{"formula": "CoPtIr2Ge2Si6", "sg": "Pm", "xc": "r²SCAN+SOC", "atomic volume [A^3/atom]": 15.2}
{"formula": "Zr(NH₃)F₄", "sg": "P-1", "xc": "HSE", "calculated Eg (monolayer) [eV]": 7.23}
{"formula": "La4ZnAl", "sg": "C2/m", "xc": "r²SCAN", "single-crystal elastic constant C46 [GPa]": 2.4}
{"formula": "NbAu₂(10-10) [P6/mmm] contact on Sr₃SiO₅(110) [P4/ncc], fit 2", "xc": "r²SCAN+rVV10 with HSE06 band edges", "remark": "this method failed a lab check: a barrier's change between two metals on one substrate", "Schottky barrier height for electrons [eV]": 2.36, "Schottky barrier height for holes [eV]": 3.26}
{"formula": "LiSc₂BiO₆", "sg": "R3", "xc": "GGA-PBEsol", "elastic stiffness coefficient c33 [GPa]": 169.5, "elastic stiffness coefficient c44 [GPa]": 53.80, "Poisson's ratio (Hill)": 0.285}
{"formula": "Ni₂Ir", "sg": "C2/m", "xc": "r²SCAN", "single-crystal elastic constant C46 [GPa]": -15.0}
{"formula": "C₁₆H₂₀N₄O₄", "sg": "P-1", "xc": "r²SCAN+rVV10", "single-crystal elastic constant C44 [GPa]": 2.6, "single-crystal elastic constant C55 [GPa]": 11.2, "single-crystal elastic constant C66 [GPa]": 3.9, "single-crystal elastic constant C14 [GPa]": -3.0, "single-crystal elastic constant C15 [GPa]": -6.6, "single-crystal elastic constant C16 [GPa]": 2.3}
{"formula": "Ba₂CaWO₆(101) [I4/m] deposited on HfO₂(111) [Fm-3m]", "xc": "r²SCAN+rVV10 with HSE06 band edges", "band offset VBM(Ba₂CaWO₆) − VBM(HfO₂) [eV]": 1.04, "band offset CBM(Ba₂CaWO₆) − CBM(HfO₂) [eV]": -0.147}
{"formula": "LaZrAs₂", "sg": "R-3m", "xc": "r²SCAN", "in-plane ρλ product [10⁻¹⁶ Ω m²]": 17.06, "c-axis resistivity–mean free path product [10⁻¹⁶ Ω m²]": 18.77}
{"formula": "Ti₈ON₇", "sg": "Fm-3m", "case": "(100) surface, top layer Ti, then Ti₂N₄ and, on the other side, top layer Ti₄ON₃, then Ti", "xc": "r²SCAN", "γ_avg [J/m2]": 1.53, "tensile surface stress averaged over both faces and all in-plane directions [N/m]": 4.5}
{"formula": "MgAs₂O₄", "sg": "P4₂/mbc", "case": "at T = 300 K", "xc": "r²SCAN", "third-order anharmonic force in classically sampled thermal configurations as a percent of the harmonic force": 15, "percentage of the inverse lifetime of heat-carrying phonons due to four-phonon collisions": 10, "percentage of lattice thermal conductivity from wave-like tunnelling": 6}
{"formula": "RuOCl₂", "sg": "Immm", "xc": "r²SCAN+rVV10", "electron effective mass me* along the b direction [m0]": 0.16, "me* along a [m0]": 11}